DFT results

Within r2SCAN+rVV10, CoAgAl₂ in P4/mmm, #123 is found to have a conventional cell volume of 54.67 Å³ and a number of atoms in the cell of 4. Pb₇S₂SeTe₄ in R3m, #160 was studied in r2SCANh, where its conventional cell volume (hexagonal axes, Z = 3) equals 1320 Å³. Within r2SCAN+rVV10, NaZn₃GaTeSe₄ in P2₁2₁2₁, #19 is found to have a conventional cell volume (Z = 4) of 941.2 Å³. ordered Hf₀.₅Ti₀.₅O₂ in P2/c, #13 was studied in r2SCAN, where its conventional cell volume (12 atoms) equals 132.8 Å³ and its volume per atom equals 11.07 Å³. Within LDA, Cs₃SO₄F in P-43m, #215 is found to have a conventional cell volume (Z = 1) of 191.1 Å³ and a volume per atom of 21.23 Å³. HfIrFeB2 in I-4m2 was studied in r2SCAN, where its conventional cell volume (10 atoms) equals 112.5 Å³ and its volume per atom equals 11.25 Å³. Within PET-OMat-S (machine-learned potential), ordered HfGe₀.₅Si₁.₅ in C2, #5 is found to have a conventional cell volume of 200.2 Å³ and a number of atoms in the cell of 12. Within PBEsol, Mg₄Nb₂S₉ in P6₃/m, #176 is found to have a conventional cell volume of 605.7 Å³, a number of formula units Z of 2 and a volume per atom of 20.19 Å³. ZrS2 in P63/mmc was studied in vdW-DF, where its conventional cell volume equals 147.6 Å³ and its number of formula units Z equals 2. Within r2SCAN, cuprous aluminum tetrabromide (CuAlBr₄) in I-4, #82 is found to have a conventional cell volume (12 atoms) of 355.2 Å³. V2FeCoPd6Ni6 in I-42m was studied in MACE-MPA-0 (machine-learned potential), where its conventional cell volume equals 417.7 Å³ and its number of atoms in the cell equals 32. Tl₂PdI₄ in P4/mmm, #123 was studied in r2SCAN+rVV10, where its conventional cell volume (7 atoms) equals 276.7 Å³. NbPt₃ in I4/mmm, #139 was studied in CHGNet 0.3.0 (machine-learned potential), where its conventional cell volume equals 128.0 Å³, its number of formula units Z equals 2 and its volume per atom equals 16.00 Å³. In₃Al₂AsSb₄ in R3m, #160 was studied in LDA, where its conventional cell volume (hexagonal axes) equals 908.1 Å³ and its number of formula units Z equals 3. Within r2SCAN+U, Mn₄Mo₃O₁₃ in R3, #146 is found to have a conventional cell volume (hexagonal axes, Z = 3) of 1743 Å³ and a volume per atom of 29.05 Å³. Within PBE, α-quartz germanium(IV) oxide in P3₁21, #152 is found to have a conventional cell volume (9 atoms) of 129.6 Å³. Within SCAN, cubic germanium(II) sulfide in Fm-3m, #225 is found to have a conventional cell volume (8 atoms) of 157.0 Å³. NbMoCo2 in Cmmm was studied in LAK, where its conventional cell volume equals 110.7 Å³, its number of formula units Z equals 2 and its volume per atom equals 13.84 Å³. Within r2SCAN+rVV10, Si₃BP₅ in P3m1, #156 is found to have a conventional cell volume of 154.9 Å³, a number of atoms in the cell of 9 and a volume per atom of 17.21 Å³. Li₂BeSiS₄ in I-4, #82 was studied in HSE06, where its conventional cell volume (Z = 2) equals 283.5 Å³. Within r2SCAN, rock-salt thorium nitride in Fm-3m, #225 is found to have a conventional cell volume of 138.2 Å³ and a number of atoms in the cell of 8. dineodymium triselenide (Nd₂Se₃) in Fddd, #70 was studied in r2SCAN, where its conventional cell volume equals 2611 Å³ and its number of atoms in the cell equals 80. Within HSE06, orthorhombic strontium tin oxide in Pnma, #62 is found to have a conventional cell volume (Z = 4) of 263.7 Å³. Within r2SCAN+rVV10, CdI2-type iron dichloride is found to have a conventional cell volume (Z = 1) of 61.31 Å³.